Calculated properties

1. tetragonal MnSbO4 [I41md, No. 109]: DFT (LDA) total magnetic moment 0.00 μB per formula unit
2. rhombohedral Zr3C2Cl2 [R-3m, No. 166]: DFT-r2SCAN total spin moment per formula unit 0.00 μB
3. trigonal Zr2CBi2 [P-3m1, No. 164]: DFT-r2SCAN net moment 0.00 μB/formula unit
4. monoclinic NiTi4Te8 (nickel titanium telluride) [C2/m, No. 12]: r2SCAN+rVV10 net magnetic moment 0.00 μB/formula unit
5. rhombohedral Ca6Mn5O15 (calcium manganese oxide) [R32, No. 155]: DFT-r2SCAN (remark: another spin order may be lower) total magnetic moment 0.99 μB per formula unit
6. La6Mn2InGaS14 [P3]: DFT-r2SCAN (remark: not the ground state) total magnetic moment 10.00 μB/formula unit
7. monoclinic FeCo4Ni2 intermetallic [Cm, No. 8]: DFT (LDA) (remark: another spin order may be lower) magnetic moment 9.74 μB per formula unit
8. orthorhombic PdGe2 (palladium germanide) [Cmce, No. 64]: DFT-r2SCAN magnetic moment 0.00 μB per formula unit
9. tetragonal Fe6AlGe (iron aluminum germanide) [P4/mmm, No. 123]: DFT-r2SCAN magnetic moment per formula unit 14.74 μB
10. cubic Ni3Zn intermetallic [Pm-3m, No. 221]: r2SCAN+rVV10 total magnetic moment per formula unit 1.47 μB
11. triclinic Ta2NbN3S3 [P-1, No. 2]: DFT-r2SCAN magnetic moment 0.00 μB/formula unit
12. alpha-FeSO4 [Cmcm]: DFT-HSE06 (remark: other calculations of this phase find no net moment) total spin moment 4.00 μB per formula unit
13. hexagonal Fe6GeSi [P-6m2, No. 187]: DFT-r2SCAN magnetic moment 14.83 μB/formula unit
14. tetragonal CeRuAsO [P4/nmm, No. 129]: DFT-PBEsol total magnetic moment per formula unit 0.63 μB
15. A15 V3Ga: SCAN (remark: other calculations of this phase find no net moment) total magnetic moment 1.74 μB per formula unit
16. trirutile Ta2VO6: DFT-PBEsol (remark: not the ground state) magnetic moment 2.87 μB/formula unit
17. orthorhombic FrCeZnTe3 (francium cerium zinc telluride) [Cmcm, No. 63]: r2SCAN+rVV10 magnetic moment 0.00 μB per formula unit
18. ReRu3 [P63/mmc]: DFT-r2SCAN net magnetic moment 0.00 μB per formula unit
19. rhombohedral AlSi3C3N [R3m, No. 160]: DFT-r2SCAN magnetic moment 0.00 μB/formula unit
20. monoclinic Sr3In8Sn3 intermetallic [Cm, No. 8]: r2SCAN+rVV10 magnetic moment per formula unit 0.00 μB
21. cubic V3Fe3C (vanadium iron carbide) [Fd-3m, No. 227]: DFT-PBE net magnetic moment 2.81 μB per formula unit
22. Zr4SiN2 [Cmcm]: DFT-r2SCAN total magnetic moment 0.00 μB per formula unit
23. trigonal W2MoReSe8 (tungsten molybdenum rhenium selenide) [P3m1, No. 156]: DFT (LDA) total spin moment per formula unit 0.01 μB
24. cubic PdP4S6 [F-43m, No. 216]: r2SCAN+rVV10 net moment 0.00 μB/formula unit